DFT results

We ran r²SCAN+rVV10 on chalcopyrite InLiSe2 (space group I-42d) and found that its first moment of the normalized lithium partial phonon density of states is 331 1/cm, its first moment of the normalized indium partial phonon density of states is 126 1/cm and its first moment of the normalized selenium partial phonon density of states is 137 1/cm.
When BaPdIrO6 (space group P312) is calculated with r2SCAN, the first moment of the normalized barium partial phonon density of states is 90 1/cm, the first moment of the normalized palladium partial phonon density of states is 255 1/cm, the first moment of the normalized iridium partial phonon density of states is 193 1/cm and the first moment of the normalized oxygen partial phonon density of states is 444 1/cm.